When TiCu$_4$Be [P-6m2, no. 187] is calculated with DFT (r2SCAN), the shear modulus G is 62 GPa and the Young's modulus is 163 GPa.

We ran r2SCAN+rVV10 on GdZn2 [Imma] and found that its shear modulus G is 27 GPa and its Young's modulus is 72 GPa.

When B₂F₈KRb [No. 166] is calculated with DFT (r2SCAN), the shear modulus G is 7 GPa and the Young's modulus is 20 GPa.

We ran DFT-PBE on Ti$_2$ON [R-3m, no. 166] and found that its shear modulus G is 125 GPa and its Young's modulus is 319 GPa.

When GdNb$_3$WC$_5$ [R3m, no. 160] is calculated with DFT (r2SCAN), the shear modulus G is 188 GPa and the Young's modulus is 460 GPa.

When EuZn$_2$Si$_2$ [I4/mmm, no. 139] is calculated with DFT (r2SCAN), the shear modulus G is 47 GPa.

We ran DFT-PBE on WMo$_2$N$_2$ [I4/mmm, no. 139] and found that its shear modulus G is 138 GPa and its Young's modulus is 363 GPa.

When TlAl3TeO8 [R-3m] is calculated with r2SCAN+rVV10, the shear modulus G is 32.3 GPa and the Young's modulus is 82.9 GPa.

When Ti4VO5 [C2/m] (no spin) is calculated with DFT (r2SCAN), the shear modulus G is 116 GPa and the Young's modulus is 294 GPa.

We ran r2SCAN+rVV10 on CdSi$_5$P$_5$Cl$_2$ [P3m1, no. 156] and found that its shear modulus G is 25 GPa and its Young's modulus is 62 GPa.

When SiPN$_3$ [Cc, no. 9] is calculated with DFT-PBE, the shear modulus G is 106.3 GPa and the Young's modulus is 254 GPa.

We ran DFT-PBE on CrFe [P4/mmm] and found that its shear modulus G is 102 GPa and its Young's modulus is 266 GPa.